First-principles data

With r2SCAN, we obtain for IrTaHf$_2$ (P4/mmm) an energy of formation of -0.50 eV/atom.
With GW (G0W0 from PBE), we obtain for Al$_3$BN$_2$P$_2$ (P-4m2) (biaxially strained by +1.6% in the (001) plane) a calculated band gap of 1.50 eV.
With r2SCAN, we obtain for Fe$_7$Mn (Im-3m) a shear modulus of 82 GPa.
With r2SCAN, we obtain for CsCl-type CdTm (Pm-3m) a plasma frequency of 4.85 eV, a rms Fermi velocity of 5.74 ×10⁵ m/s and a resistivity times mean free path of 12.3 ×10⁻¹⁶ Ω m².